{"compound": "Y3Pd5", "space_group": "Cmcm", "system": "neutral Pd vacancy, 8g site at (0.22, 0.78, 0.25), under Pd-rich conditions", "method": "r2SCAN", "unrelaxed defect formation energy [eV]": 1.73, "change in net magnetic moment [μ_B]": 0.0}
{"compound": "SrAl4O7", "space_group": "C2/c", "system": "neutral O vacancy, 8f (0.12, 0.26, 0.67), under oxygen-rich growth conditions", "method": "r2SCAN", "unrelaxed defect formation energy [eV]": 6.82, "change in net magnetic moment [μ_B]": 0.0}
{"compound": "Heusler Pd2HfSn", "space_group": "Fm-3m", "system": "neutral Sn vacancy, Sn-rich limit", "method": "r2SCAN", "unrelaxed defect formation energy [eV]": 2.58, "change in net magnetic moment [μ_B]": 0.0}
{"compound": "ordered Cd0.75Zn0.25Te", "space_group": "I-42m", "system": "neutral Zn vacancy, Zn-rich limit", "method": "r2SCAN+rVV10", "unrelaxed defect formation energy [eV]": 2.92, "change in net magnetic moment [μ_B]": 0.0}
{"compound": "C6H8CdCl2N2", "space_group": "P21/m", "system": "neutral H vacancy, hydrogen-rich environment, lattice site 4f at (x, y, z) = (0.46, 0.11, 0.15)", "method": "r2SCAN+rVV10", "unrelaxed defect formation energy [eV]": 2.15, "change in net magnetic moment [μ_B]": 1}
{"compound": "Al5C3N", "space_group": "P63mc", "system": "neutral Al vacancy, site 2b at 1/3 2/3 0.3, Al-rich", "method": "r2SCAN", "unrelaxed defect formation energy [eV]": 6.35}
{"compound": "Hf6Pd7Al16", "space_group": "Fm-3m", "system": "neutral Al vacancy, 32f (0.12, 0.12, 0.12), under aluminum-rich growth conditions", "method": "r2SCAN", "unrelaxed defect formation energy [eV]": 2.03, "change in net magnetic moment [μ_B]": 0.0}
{"compound": "ordered LiTa0.75Nb0.25O3", "space_group": "R3", "system": "neutral Nb vacancy, Nb-rich limit", "method": "r2SCAN", "unrelaxed defect formation energy [eV]": 19.81, "change in net magnetic moment [μ_B]": 1}